Calculated properties

Li4P2O7 [P-1, #2]; diffusion Monte Carlo on cohesion (with LDA's fixed nodes); cohesive energy E_coh from diffusion quantum Monte Carlo 5.10 eV/atom
Y2RuIr3P4 [P-4m2, #115]; r²SCAN; electronic density of states N(EF) with SO coupling 0.34 per eV per atom; atomisation energy per atom including spin-orbit effects 5.82 eV/atom
Bi5Ir2O12 [C2/m, #12]; r²SCAN; crystal density 9.79 g/cm^3; decomposition energy (negative if stable) 47 meV atom⁻¹; atomization energy per atom 4.27 eV/atom; electronic DOS g(EF) 0.24 per eV per atom
In3Se [Imma, #74]; r2SCAN+rVV10; bulk resistivity times mean free path along the axis where the product is largest 21.0 ×10⁻¹⁶ Ω m²
Sr2GaNbO6 [I4/m, #87], 600 K; r²SCAN; CV per unit volume 3.17 MJ/(m³ K)
C10H12Cl4MnN2 [P-1, #2]; r2SCAN+rVV10; effective valence band density of states (300 K) 6.4e+20 cm⁻³; VB1–VB2 splitting in the spin channel of the VBM 0.02 eV; depth of the opposite-spin valence-band top below the VBM 1.41 eV
chalcopyrite AgGaS2 [I-42d], +1.5% uniaxial strain along [001], other dimensions held; PET-MAD-S 1.6 (machine-learned potential); wavenumber of the lowest-lying optical phonon at the Brillouin zone centre (negative if imaginary) 42.33 1/cm
amorphous SbTeSe (atomic ratio Sb:Te:Se = 20:43:37); r2SCAN with HSE06's shift (remark: a learned potential made the glass); refractive index at 1550 nm 4.437
Cs4RbCuSb2(11-20) slab [R-3m, #166], 12.7 Å thick film; r²SCAN; surface electron affinity χ 1.41 eV
V2AgGa [P4/mmm]; MACE-MPA-0 (machine-learned potential); bulk modulus K 141 GPa
FeCu4Se4 [I-42m]; GGA-PBEsol; cell volume per atom 18.7 Å³/atom
Ti2RuSi2 [Immm, #71], +1.6% biaxial (001) strain at constant perpendicular cell length; r²SCAN; N(E) within ~0.2 eV of EF 0.665 states/eV per atom; ΔE vs. the undeformed cell 11.41 meV atom⁻¹; mean in-plane stress σ∥ (positive = tensile) 7.465 GPa